DFT results

DFT (r2SCAN) gives the (10-10) Ba4Ta2O9 surface (P6_3/m) (outermost layer 2 Ba (out of Ba2Ta2), subsurface 2 O, O, O, 2 Ta (out of Ba2Ta2) and 2 O, from the bulk band edges) a surface ionisation energy of 4.10 eV.
DFT (r2SCAN) predicts that Ti2AlC on 6H-SiC(0001) has a specific interfacial energy of -0.99 J/m^2.